r2SCAN meta-GGA gives hexagonal CsIrO3 (P6_3/mmc, hexagonal) a conventional cell volume of 181.6 Å³, a number of atoms in the cell of 10 and a volume per atom of 18.16 Å³. DFT (PBEsol) gives monoclinic Pb3Ti2SnO9 (Cm, monoclinic) a conventional cell volume of 385.2 Å³, a number of atoms in the cell of 30 and a volume per atom of 12.84 Å³. r²SCANh predicts that monoclinic Hf5ZrN5 (C2/m, monoclinic) has a conventional cell volume (Z = 2) of 278.5 Å³. r2SCAN meta-GGA predicts that trigonal CaYCo2Ge2 (P-3m1, trigonal) (remark: doubtful: it relaxed to a cell whose proportions differ from the given one's by over 8%) has a conventional cell volume of 114.2 Å³, a number of formula units Z of 1 and a volume per atom of 19.04 Å³. HSE06 hybrid DFT gives triclinic Al2NP (P1, triclinic) a conventional cell volume (Z = 2) of 117.0 Å³. DFT (PBEsol) predicts that K2NiF4-type Ba2ZrO4 has a conventional cell volume of 233.7 Å³, a number of formula units Z of 2 and a volume per atom of 16.69 Å³. r2SCAN meta-GGA predicts that orthorhombic TlCoO2 (Cmc2_1, orthorhombic) has a conventional cell volume of 872.6 Å³ and a number of formula units Z of 12. rVV10 predicts that monoclinic W2S3Te (P2/m, monoclinic) has a conventional cell volume of 246.2 Å³ and a number of atoms in the cell of 12.